Formula & Space group & Functional & Volume of the unit cell (8 atoms) [Å³] & Volume per atom [Å³] \\
\hline
ordered RuGe0.5Si0.5 & P21, No. 4 & PET-OMat-S (machine-learned potential) & 111.6 & 13.96 \\